Simulation summary

| crystal | space group | functional | result |
|---|---|---|---|
| ZrAs$_2$O$_6$F$_2$ | P$\bar{3}$m1 | SevenNet-0+D3(BJ) (machine-learned potential) | conventional cell volume 172.6 Å³; number of formula units Z 1 |
| La$_2$Ag$_2$SiZn | P3m1 | r²SCAN | unit cell volume 144.7 Å³; number of formula units Z 1 |